CrSbSe (P2$_1$3)
functional: r²SCAN
magnetization: 0.53 T

monoclinic Li3Y2USe6 (#12)
functional: r²SCAN
magnetization: 0.12 T